Calculated properties

| compound | space group | case | theory | remark | result |
|---|---|---|---|---|---|
| YRh2(100) on tetragonal ZrO2(001) | - | - | r2SCAN+rVV10 | this method failed a lab check: work of separation | ideal work of separation (W_sep) 2.13 J/m2 |
| Ca8IrGa2 | C2/m | - | DFT (r2SCAN) | - | D(EF) with spin-orbit interaction 0.73 per eV per atom |
| ordered Mg0.5Hg0.5F2 | P4/mmm | - | HSE12s | - | calculated minimum vertical band gap 4.717 eV; median optical transition energy 14.33 eV |
| Ag2BiO3 | Pnn2 | O vacancy defect, 4c site (0.11, 0.71, 0.51), in equilibrium with the host's decomposition products | r2SCAN with HSE06 band edges | further charges may be stable | formation energy at the VBM for charge state 0 0.61 eV; formation energy at the VBM for charge state -2 2.75 eV |